Calculated properties

Task: estimate the r²SCAN shifted to the HSE06 gap result for Li2SrSiO4 (space group I-42m).
Answer: ordinary refractive index at 589 nm 1.67 and n_c(589 nm) 1.69

Q: What does DFT-r2SCAN give for a (001)-oriented GaAlO3 surface (space group P2/c)?
A: The E_surf is 1.7 J m-2.

Q: What does DFT-r2SCAN give for a (001)-oriented RbSbBrF3 surface (space group P-1) (terminated by F over Rb)?
A: The directionally averaged tensile surface stress is 0.1 N/m.

Q: What does r²SCAN with spin–orbit coupling give for NbNi3Pt4 (space group I4/mmm)?
A: The MAE per unit volume is 0.88 MJ/m³ and the magnetic anisotropy energy (MAE) is 0.30 meV per magnetic atom.

Q: What does r²SCAN+rVV10 give for CsAgPSe3 (space group P2_1/c)?
A: The shear modulus G is 7.8 GPa, the Young's modulus of elasticity is 20.6 GPa, the Poisson's ratio σ is 0.32, the calculated density is 4.78 g cm⁻³, the hydrostatic bulk modulus is 19.1 GPa and the elastic anisotropy index Aᵁ is 2.2.

Q: What does r²SCAN+U give for BeFe2PaO6 (space group P1)?
A: The volume per atom is 11 Å³ per atom.

Task: estimate the r²SCAN with spin–orbit coupling result for holes in KLuS2 (space group R-3m).
Answer: thermoelectric power at 900 K and a carrier density of 1e+18 cm⁻³ 698 uV/K, thermoelectric power at 900 K and a carrier density of 1e+19 cm⁻³ 500 uV/K, thermoelectric power at 900 K and a carrier density of 1e+20 cm⁻³ 306 uV/K and thermoelectric power at 900 K and a carrier density of 1e+21 cm⁻³ 138 uV/K

Q: What does DFT-r2SCAN give for NiAl (space group R-3)?
A: The ε_2^inter(3 eV) is 15 and the ε_2^inter(5 eV) is 10.